Mn2CrSe6 (C2/m), at 600 K by r2SCAN+rVV10 => median group velocity vg of the heat carriers in the direction of maximum thermal conductivity 1.9 km s⁻¹, median lifetime of the phonons responsible for heat conduction along the easiest heat-flow direction 9.1 ps
monoclinic HgO4W (C2/c), at 600 K by r2SCAN meta-GGA => median group velocity vg of the heat carriers in the direction of maximum thermal conductivity 1.6 km s⁻¹, median lifetime of the phonons responsible for heat conduction along the easiest heat-flow direction 4.2 ps
4H-GaSe, at 300 K by r2SCAN+rVV10 => median vg (heat carriers, lowest-κ direction) 1.2 km s⁻¹, median relaxation time τ of the heat carriers in the most thermally resistive direction 92 ps
tetragonal AsLa2O2SbZn2 (P4mm), at 600 K by r2SCAN meta-GGA => median vg (heat carriers, lowest-κ direction) 1.6 km s⁻¹, median relaxation time τ of the heat carriers in the most thermally resistive direction 15 ps
monoclinic CsO8V3 (P21/m), at 600 K by r2SCAN meta-GGA => median group velocity vg of the heat carriers in the direction of maximum thermal conductivity 1.5 km s⁻¹, median lifetime of the phonons responsible for heat conduction along the easiest heat-flow direction 2.3 ps
orthorhombic ordered Mg0.5Hg0.5S (Pmc21), at 300 K by r2SCAN meta-GGA => median vg (heat carriers, lowest-κ direction) 1.1 km s⁻¹, median relaxation time τ of the heat carriers in the most thermally resistive direction 14 ps
orthorhombic BaGe2O5 (Cmce), at 300 K by r2SCAN meta-GGA => median vg (heat carriers, lowest-κ direction) 2.1 km s⁻¹, median relaxation time τ of the heat carriers in the most thermally resistive direction 18 ps
orthorhombic MgO4Te (Cmmm), at 300 K by r2SCAN meta-GGA => median group velocity vg of the heat carriers in the direction of maximum thermal conductivity 3.7 km s⁻¹, median lifetime of the phonons responsible for heat conduction along the easiest heat-flow direction 9.9 ps
monoclinic IrS8Sn3 (C2/m), at 600 K by r2SCAN+rVV10 => median group velocity vg of the heat carriers in the direction of maximum thermal conductivity 2.3 km s⁻¹, median lifetime of the phonons responsible for heat conduction along the easiest heat-flow direction 8.9 ps
trigonal AgAlF6Ni (P-31c), at 300 K by r2SCAN+U => median vg (heat carriers, lowest-κ direction) 1.3 km s⁻¹, median relaxation time τ of the heat carriers in the most thermally resistive direction 4.6 ps
tetragonal MnOSbSm (P4/nmm), at 600 K by r2SCAN meta-GGA => median vg (heat carriers, lowest-κ direction) 1.5 km s⁻¹, median relaxation time τ of the heat carriers in the most thermally resistive direction 21 ps
monoclinic AgO8RuS2 (C2/m), at 300 K by r2SCAN meta-GGA => median group velocity vg of the heat carriers in the direction of maximum thermal conductivity 2.0 km s⁻¹
Ta2O5 (Cmcm), at 300 K by r2SCAN meta-GGA => median vg (heat carriers, lowest-κ direction) 1.8 km s⁻¹, median relaxation time τ of the heat carriers in the most thermally resistive direction 14 ps
monoclinic PdS2SeSi (C2/m), at 300 K by r2SCAN+rVV10 => median group velocity vg of the heat carriers in the direction of maximum thermal conductivity 2.7 km s⁻¹, median lifetime of the phonons responsible for heat conduction along the easiest heat-flow direction 18 ps
Ba2AlGeP (P21/m), at 600 K by r2SCAN+rVV10 => median vg (heat carriers, lowest-κ direction) 1.3 km s⁻¹, median relaxation time τ of the heat carriers in the most thermally resistive direction 9.6 ps
tetragonal AgIn2PSe2 (I-4m2), at 300 K by r2SCAN+rVV10 => median vg (heat carriers, lowest-κ direction) 1.2 km s⁻¹, median relaxation time τ of the heat carriers in the most thermally resistive direction 7.6 ps
AgAuTeS3 (P21/m), at 300 K by r2SCAN meta-GGA => median group velocity vg of the heat carriers in the direction of maximum thermal conductivity 1.4 km s⁻¹, median lifetime of the phonons responsible for heat conduction along the easiest heat-flow direction 32 ps